Calculated properties

beta-Si3N4, O–Hf defect pair (ON–HfSi) by DFT-HSE06 (remark: the host may rearrange around Hf_Si–O_N(-1)) → metastable transition level above valence band (0/-1) 3.58 eV, metastable transition level below conduction band (0/-1) 2.19 eV, metastable transition level above valence band (-1/-2) 5.21 eV, metastable transition level below conduction band (-1/-2) 0.56 eV
beta-Ga2O3 (space group C2/m), Li on Ga's site next to Li on Ga's site by DFT-r2SCAN → metastable transition level above valence band (-1/-2) 1.18 eV, metastable transition level above valence band (-2/-3) 1.43 eV
Si2N2O (space group Cmc2_1, no. 36), O–N defect pair (ON–NO) by DFT-HSE06 → metastable transition level above valence band (0/-1) 5.71 eV, metastable transition level below conduction band (0/-1) 0.90 eV, metastable transition level above valence band (-1/-2) 4.34 eV, metastable transition level below conduction band (-1/-2) 2.27 eV
zinc blende ZnSe, H–Al defect pair (H(i)–Al(Zn)) by DFT-r2SCAN → metastable transition level above valence band (+2/+1) 1.20 eV, metastable transition level above valence band (+1/0) -0.06 eV
ordered Hf0.5Zr0.5O2 (space group Pc, no. 7), Ta–Sc defect pair (TaHf–ScHf), long-range-ordered alloy by DFT-HSE06 (remark: some electrons of Sc_Hf–Ta_Hf(-4) may be the host's own) → metastable transition level above valence band (-3/-4) 5.12 eV, metastable transition level below conduction band (-3/-4) 0.46 eV
zinc blende ZnS (space group F-43m, no. 216), vacancy–Cl defect pair (VZn–ClS) by DFT-HSE06 (remark: the host may rearrange around Cl_S–v_Zn(+1)) → metastable transition level above valence band (+1/0) 0.70 eV, metastable transition level below conduction band (+1/0) 2.67 eV
monoclinic ZrO2, Mg–La defect pair (MgZr–LaZr) by DFT-r2SCAN (remark: the host may rearrange around La_Zr–Mg_Zr(-1)) → metastable transition level above valence band (-1/-2) 1.07 eV
hafnon (HfSiO4), Y–F defect pair (YHf–FO) by DFT-r2SCAN → metastable transition level above valence band (0/-1) 5.76 eV
4H-SiC (space group P63mc), B on C's site next to interstitial F by DFT-r2SCAN → metastable transition level above valence band (0/-1) 2.39 eV, metastable transition level above valence band (-1/-2) 1.09 eV
θ-Al2O3 (space group C2/m), Ga on Al's site next to Hf on Al's site by DFT-r2SCAN → metastable transition level above valence band (+1/0) 4.66 eV, metastable transition level above valence band (0/-1) 4.33 eV
zinc-blende GaAs (space group F-43m), O on As's site next to a vacancy of As by DFT-r2SCAN (remark: the host may rearrange around O_As–v_As(0); O_As–v_As can rearrange into a lower defect) → metastable transition level above valence band (+1/0) 0.15 eV, metastable transition level above valence band (0/-1) 1.00 eV
anatase TiO2, vacancy on the Ti sublattice (VTi) by DFT-r2SCAN (remark: the host may rearrange around v_Ti(0)) → metastable transition level above valence band (0/-1) 1.36 eV
zinc blende GaP (space group F-43m, no. 216), H–Si defect pair (H(i)–Si(Ga)) by DFT-HSE06 → metastable transition level above valence band (+2/+1) 1.14 eV, metastable transition level below conduction band (+2/+1) 1.10 eV, metastable transition level above valence band (+1/0) 0.02 eV, metastable transition level below conduction band (+1/0) 2.21 eV
alpha-quartz SiO2, vacancy–C defect pair (VO–CSi) by DFT-r2SCAN (remark: C_Si–v_O(+2) may not be converged) → metastable transition level above valence band (+2/+1) 3.31 eV
bixbyite In2O3, N–Ge defect pair (NO–GeIn) by DFT-HSE06 → metastable transition level above valence band (+4/+3) 0.34 eV, metastable transition level below conduction band (+4/+3) 2.27 eV, metastable transition level above valence band (+3/+2) 1.58 eV, metastable transition level below conduction band (+3/+2) 1.03 eV, metastable transition level above valence band (+2/+1) 1.60 eV, metastable transition level below conduction band (+2/+1) 1.00 eV
zinc blende InP, vacancy–C defect pair (VIn–CP) by DFT-r2SCAN (remark: C_P–v_In(+3) can rearrange into a lower defect; C_P–v_In can rearrange into a lower defect) → metastable transition level above valence band (+3/+2) -0.16 eV
wurtzite AlN, S–Ge defect pair (SN–GeAl) by PBE0 → metastable transition level above valence band (+2/+1) 4.29 eV, metastable transition level above valence band (+1/0) 4.24 eV
BN (space group F-43m), S on N's site next to a vacancy of N by DFT-HSE06 (remark: S_N–v_N(-2) can rearrange into a lower defect; S_N–v_N(-2) has rearranged away from the named sites; S_N–v_N can rearrange into a lower defect) → metastable transition level above valence band (-1/-2) 4.33 eV, metastable transition level below conduction band (-1/-2) 1.46 eV
C (space group Fd-3m), Al on C's site next to interstitial C by DFT-r2SCAN (remark: Al_C–C_i(+2) has rearranged away from the named sites) → metastable transition level above valence band (+2/+1) 0.95 eV
m-HfO2, Zr–Ca defect pair (ZrHf–CaHf) by DFT-r2SCAN → metastable transition level above valence band (-1/-2) 0.24 eV
tetragonal SrTiO3, vacancy on the Ti sublattice (VTi) by DFT-r2SCAN (remark: sensitive to the host's soft mode; the perfect host can distort, which the reference lacks; the host may rearrange around v_Ti(0); v_Ti can rearrange into a lower defect) → metastable transition level above valence band (0/-1) 0.61 eV